monoclinic Ba2FeIO6 [Cm] was studied in r2SCAN meta-GGA, where its volume of the unit cell equals 292.6 Å³ and its number of atoms in the cell equals 20.
AuInSn [P-1] was studied in r2SCAN meta-GGA, where its unit cell volume (6 atoms) equals 142.9 Å³ and its volume per atom equals 23.82 Å³.
orthorhombic Cs2TiSeS2 [Cmcm] was studied in r2SCAN+rVV10, where its unit cell volume (Z = 4) equals 756.2 Å³ and its volume per atom equals 31.51 Å³.
UBi [Fm-3m] was studied in r2SCAN meta-GGA, where its cell volume (Z = 4) equals 276.4 Å³.
tetragonal Cu3SiO4 [I-42m] was studied in r2SCAN meta-GGA, where its unit-cell volume equals 175.7 Å³, its number of atoms in the cell equals 16 and its volume per atom equals 10.98 Å³.
Within HSE12s, CuSn2 [Fm-3m] is found to have a cell volume (12 atoms) of 270.0 Å³ and a volume per atom of 22.50 Å³.
Within r2SCAN+SOC, tetragonal Nb3Ru [P4/mmm] is found to have a cell volume V (4 atoms) of 67.47 Å³ and a volume per atom of 16.87 Å³.
ZrTi5C2N2 [C2] was studied in GGA-PBEsol, where its unit cell volume equals 237.0 Å³, its number of atoms in the cell equals 20 and its volume per atom equals 11.85 Å³.